formula  theory  energy released on binding H₂O [kJ/mol]  theoretical density [g/cc]
SiO₂ in the CHA framework with CF₂ at 10 bridging sites  r2SCAN-D4  48.9  1.96